We ran PBE0 on the Zr_Ga–Hf_Ga complex in β-Ga2O3 and found that its binding energy E_b (Hf_Ga^{1+} + Zr_Ga^{1+} ⇌ (Hf_Ga-Zr_Ga)^{2+}, > 0 is attractive) is -0.28 eV. We ran DFT (r2SCAN) on the V_N–V_B complex in hexagonal BN (remark: the host may rearrange around v_B–v_N(-2); v_B can rearrange into a lower defect) and found that its binding energy E_b (V_B^{2-} + V_N^{0} ⇌ (V_B-V_N)^{2-}, > 0 is attractive) is 5.38 eV. When the Sr_Hf–Sc_Hf complex in baddeleyite-type HfO2 is calculated with PBE0 (remark: the host may rearrange around Sc_Hf–Sr_Hf(0); the host may rearrange around Sr_Hf(+1)), the binding energy E_b (Sc_Hf^{1-} + Sr_Hf^{1+} ⇌ (Sc_Hf-Sr_Hf)^{0}, > 0 is attractive) is 0.96 eV. We ran hybrid DFT (HSE06) on the V_N–F_O complex in sinoite (Si2N2O) (remark: F_O–v_N(0) can rearrange into a lower defect; F_O–v_N can rearrange into a lower defect; v_N(0) can rearrange into a lower defect; v_N can rearrange into a lower defect) and found that its binding energy E_b (E_F at midgap, > 0 is attractive) is 1.52 eV. We ran DFT (r2SCAN) on the V_F–V_Ca complex in cubic CaF2 and found that its binding energy E_b (V_Ca^{1-} + V_F^{1+} ⇌ (V_Ca-V_F)^{0}, > 0 is attractive) is 0.94 eV, its binding energy E_b (V_Ca^{2-} + V_F^{1+} ⇌ (V_Ca-V_F)^{1-}, > 0 is attractive) is 1.42 eV and its binding energy E_b (V_Ca^{2-} + V_F^{0} ⇌ (V_Ca-V_F)^{2-}, > 0 is attractive) is 0.13 eV. We ran DFT (r2SCAN) on the V_Ga–W_In complex in InGaZnO4 (P2/m) (ordered alloy) (remark: W_In–v_Ga can rearrange into a lower defect; W_In(+3) may not be converged; v_Ga(-1) can rearrange into a lower defect; v_Ga can rearrange into a lower defect) and found that its binding energy E_b (W_In^{3+} + V_Ga^{1-} ⇌ (W_In-V_Ga)^{2+}, > 0 is attractive) is 1.67 eV. When Ti on In's site next to Zn on In's site in bixbyite In2O3 (Ia-3) is calculated with hybrid DFT (HSE06) (remark: the host may rearrange around Ti_In–Zn_In(+2); the host may rearrange around Zn_In(+1)), the binding energy E_b (Fermi level at the host's own trapped hole's level, > 0 is attractive) is -0.10 eV. We ran hybrid DFT (HSE06) on Ge on Ga's site next to Sc on Ga's site in wurtzite GaN (P63mc) and found that its binding energy E_b (E_F at the VBM, > 0 is attractive) is 0.03 eV, its binding energy E_b (E_F at midgap, > 0 is attractive) is 0.03 eV, its binding energy E_b (E_F at the CBM, > 0 is attractive) is 0.03 eV and its binding energy E_b (neutral pair from neutral constituents, > 0 is attractive) is 0.03 eV. We ran PBE0 on the P_Si–Mg_Si complex in β-Si3N4 and found that its binding energy E_b (Mg_Si^{0} + P_Si^{1+} ⇌ (Mg_Si-P_Si)^{1+}, > 0 is attractive) is 0.57 eV, its binding energy E_b (Mg_Si^{1-} + P_Si^{1+} ⇌ (Mg_Si-P_Si)^{0}, > 0 is attractive) is 1.01 eV, its binding energy E_b (Mg_Si^{2-} + P_Si^{1+} ⇌ (Mg_Si-P_Si)^{1-}, > 0 is attractive) is 1.52 eV and its binding energy E_b (Mg_Si^{2-} + P_Si^{1-} ⇌ (Mg_Si-P_Si)^{3-}, > 0 is attractive) is -0.37 eV. When the F_O–Cl_O complex in ZnO is calculated with DFT (r2SCAN), the binding energy E_b (Cl_O^{1+} + F_O^{1+} ⇌ (Cl_O-F_O)^{2+}, > 0 is attractive) is -0.43 eV. We ran hybrid DFT (HSE06) on Al on Si's site next to Al on Si's site in α-quartz SiO2 (P3221) and found that its binding energy E_b (Al_Si^{1-} + Al_Si^{0} ⇌ (Al_Si-Al_Si)^{1-}, > 0 is attractive) is 0.70 eV and its binding energy E_b (Al_Si^{1-} + Al_Si^{1-} ⇌ (Al_Si-Al_Si)^{2-}, > 0 is attractive) is -1.37 eV. When the Zr_La–N_O complex in A-La2O3 is calculated with PBE0, the binding energy E_b (N_O^{1-} + Zr_La^{1+} ⇌ (N_O-Zr_La)^{0}, > 0 is attractive) is 0.54 eV and the binding energy E_b (N_O^{1-} + Zr_La^{1-} ⇌ (N_O-Zr_La)^{2-}, > 0 is attractive) is 0.28 eV. When Mg on Al's site next to interstitial H in rhombohedral LaAlO3 (R-3c) is calculated with PBE0 (remark: a level of Mg_Al–H_i may be missing), the binding energy E_b (Mg_Al^{1+} + H_i^{1+} ⇌ (Mg_Al-H_i)^{2+}, > 0 is attractive) is 0.18 eV, the binding energy E_b (Mg_Al^{0} + H_i^{1+} ⇌ (Mg_Al-H_i)^{1+}, > 0 is attractive) is 0.31 eV, the binding energy E_b (Mg_Al^{1-} + H_i^{1+} ⇌ (Mg_Al-H_i)^{0}, > 0 is attractive) is 0.40 eV and the binding energy E_b (Mg_Al^{1-} + H_i^{1-} ⇌ (Mg_Al-H_i)^{2-}, > 0 is attractive) is 0.09 eV. When the N_O–Al_Y complex in cubic Y2O3 (Ia-3) is calculated with hybrid DFT (HSE06), the binding energy E_b (Fermi level at the host's own trapped hole's level, > 0 is attractive) is 0.95 eV, the binding energy E_b (E_F at midgap, > 0 is attractive) is 0.28 eV, the binding energy E_b (E_F at the CBM, > 0 is attractive) is -0.07 eV and the binding energy E_b (neutral pair from neutral constituents, > 0 is attractive) is 0.63 eV. When the Y_Ge–N_O complex in hexagonal GeO2 is calculated with PBE0 (remark: N_O–Y_Ge can rearrange into a lower defect; Y_Ge can rearrange into a lower defect), the binding energy E_b (N_O^{0} + Y_Ge^{0} ⇌ (N_O-Y_Ge)^{0}, > 0 is attractive) is 1.23 eV, the binding energy E_b (N_O^{0} + Y_Ge^{1-} ⇌ (N_O-Y_Ge)^{1-}, > 0 is attractive) is -0.47 eV and the binding energy E_b (N_O^{1-} + Y_Ge^{1-} ⇌ (N_O-Y_Ge)^{2-}, > 0 is attractive) is -0.59 eV. We ran hybrid DFT (HSE06) on the H_i–F_O complex in wurtzite BeO (remark: some electrons of F_O–H_i(-4) may be the host's own; F_O–H_i(-4) may not be converged; some electrons of F_O(-3) may be the host's own) and found that its binding energy E_b (E_F at the CBM, > 0 is attractive) is -0.14 eV. We ran hybrid DFT (HSE06) on the H_i–N_P complex in GaP and found that its binding energy E_b (N_P^{0} + H_i^{1+} ⇌ (N_P-H_i)^{1+}, > 0 is attractive) is 1.14 eV, its binding energy E_b (N_P^{0} + H_i^{0} ⇌ (N_P-H_i)^{0}, > 0 is attractive) is 1.42 eV and its binding energy E_b (N_P^{0} + H_i^{1-} ⇌ (N_P-H_i)^{1-}, > 0 is attractive) is 0.55 eV. We ran hybrid DFT (HSE06) on the Ga_As–B_Ga complex in GaAs (remark: B_Ga–Ga_As can rearrange into a lower defect) and found that its binding energy E_b (E_F at the VBM, > 0 is attractive) is 0.54 eV, its binding energy E_b (E_F at midgap, > 0 is attractive) is 0.46 eV and its binding energy E_b (neutral pair from neutral constituents, > 0 is attractive) is 0.55 eV. When the F_i–Cl_C complex in 4H-SiC is calculated with DFT (r2SCAN), the binding energy E_b (Cl_C^{3+} + F_i^{1-} ⇌ (Cl_C-F_i)^{2+}, > 0 is attractive) is 2.10 eV, the binding energy E_b (Cl_C^{2+} + F_i^{1-} ⇌ (Cl_C-F_i)^{1+}, > 0 is attractive) is 1.67 eV, the binding energy E_b (Cl_C^{1+} + F_i^{1-} ⇌ (Cl_C-F_i)^{0}, > 0 is attractive) is 1.36 eV and the binding energy E_b (Cl_C^{0} + F_i^{1-} ⇌ (Cl_C-F_i)^{1-}, > 0 is attractive) is 0.92 eV. We ran PBE0 on the V_Si–P_Si complex in zircon-type ZrSiO4 (remark: P_Si–v_Si can rearrange into a lower defect; the host may rearrange around v_Si(-1); v_Si can rearrange into a lower defect) and found that its binding energy E_b (P_Si^{1+} + V_Si^{1-} ⇌ (P_Si-V_Si)^{0}, > 0 is attractive) is 0.09 eV. When the Sb_Si–In_Si complex in Si is calculated with hybrid DFT (HSE06), the binding energy E_b (E_F at the VBM, > 0 is attractive) is 0.46 eV, the binding energy E_b (E_F at midgap, > 0 is attractive) is 0.60 eV, the binding energy E_b (E_F at the CBM, > 0 is attractive) is 0.60 eV and the binding energy E_b (neutral pair from neutral constituents, > 0 is attractive) is 1.61 eV. When the V_Si–V_Ge complex in zinc blende Si0.5Ge0.5 (ordered alloy) is calculated with hybrid DFT (HSE06) (remark: v_Ge–v_Si can rearrange into a lower defect; v_Ge(-1) can rearrange into a lower defect), the binding energy E_b (V_Ge^{1-} + V_Si^{1-} ⇌ (V_Ge-V_Si)^{2-}, > 0 is attractive) is 1.79 eV. We ran PBE0 on the V_Sc–V_O complex in cubic Sc2O3 (Ia-3) and found that its binding energy E_b (V_O^{2+} + V_Sc^{3-} ⇌ (V_O-V_Sc)^{1-}, > 0 is attractive) is 2.57 eV, its binding energy E_b (V_O^{1+} + V_Sc^{3-} ⇌ (V_O-V_Sc)^{2-}, > 0 is attractive) is 1.35 eV and its binding energy E_b (V_O^{0} + V_Sc^{3-} ⇌ (V_O-V_Sc)^{3-}, > 0 is attractive) is 0.14 eV. When the Mg_Al–Hf_Al complex in AlN is calculated with hybrid DFT (HSE06), the binding energy E_b (E_F at the VBM, > 0 is attractive) is 0.17 eV, the binding energy E_b (E_F at midgap, > 0 is attractive) is 0.62 eV, the binding energy E_b (E_F at the CBM, > 0 is attractive) is 0.04 eV and the binding energy E_b (neutral pair from neutral constituents, > 0 is attractive) is 4.88 eV. We ran hybrid DFT (HSE06) on the H_i–Si_C complex in cubic diamond (C) (remark: Si_C–H_i(0) is lower with its parts further apart) and found that its binding energy E_b (Si_C^{0} + H_i^{0} ⇌ (Si_C-H_i)^{0}, > 0 is attractive) is -0.28 eV. When the Y_Hf–Sc_Hf complex in ordered Hf0.5Zr0.5O2 (Pc) (ordered alloy) is calculated with hybrid DFT (HSE06) (remark: the host may rearrange around Sc_Hf–Y_Hf(+2); the host may rearrange around Sc_Hf(+1); the host may rearrange around Y_Hf(+1)), the binding energy E_b (Fermi level at the host's own trapped hole's level, > 0 is attractive) is 0.63 eV. When the Ta_Zr–Sr_Zr complex in baddeleyite (ZrO2) is calculated with hybrid DFT (HSE06), the binding energy E_b (E_F at midgap, > 0 is attractive) is 0.52 eV and the binding energy E_b (E_F at the CBM, > 0 is attractive) is 0.17 eV. We ran DFT (r2SCAN) on the Zn_Ga–Te_As complex in CuAu-type In0.5Ga0.5As (ordered alloy) and found that its binding energy E_b (Te_As^{1+} + Zn_Ga^{1-} ⇌ (Te_As-Zn_Ga)^{0}, > 0 is attractive) is 0.42 eV. We ran hybrid DFT (HSE06) on the Si_Ge–N_Ge complex in Ge and found that its binding energy E_b (E_F at the VBM, > 0 is attractive) is 0.11 eV, its binding energy E_b (E_F at midgap, > 0 is attractive) is 0.40 eV, its binding energy E_b (E_F at the CBM, > 0 is attractive) is 0.40 eV and its binding energy E_b (neutral pair from neutral constituents, > 0 is attractive) is 0.33 eV. We ran PBE0 on F on O's site next to Zn on Sn's site in rutile SnO2 (P42/mnm) and found that its binding energy E_b (F_O^{1+} + Zn_Sn^{0} ⇌ (F_O-Zn_Sn)^{1+}, > 0 is attractive) is 0.72 eV, its binding energy E_b (F_O^{1+} + Zn_Sn^{1-} ⇌ (F_O-Zn_Sn)^{0}, > 0 is attractive) is 1.20 eV and its binding energy E_b (F_O^{1+} + Zn_Sn^{2-} ⇌ (F_O-Zn_Sn)^{1-}, > 0 is attractive) is 1.46 eV. We ran DFT (r2SCAN) on the Si_Al–N_O complex in theta-Al2O3 (C2/m) and found that its binding energy E_b (N_O^{1+} + Si_Al^{1+} ⇌ (N_O-Si_Al)^{2+}, > 0 is attractive) is -0.51 eV, its binding energy E_b (N_O^{0} + Si_Al^{1+} ⇌ (N_O-Si_Al)^{1+}, > 0 is attractive) is 0.34 eV and its binding energy E_b (N_O^{1-} + Si_Al^{1+} ⇌ (N_O-Si_Al)^{0}, > 0 is attractive) is 1.33 eV. When the Mg_Cu–Cl_O complex in Cu2O (Pn-3m) is calculated with hybrid DFT (HSE06) (remark: Cl_O–Mg_Cu(0) can rearrange into a lower defect; Cl_O–Mg_Cu can rearrange into a lower defect), the binding energy E_b (E_F at midgap, > 0 is attractive) is 0.40 eV and the binding energy E_b (neutral pair from neutral constituents, > 0 is attractive) is 1.33 eV.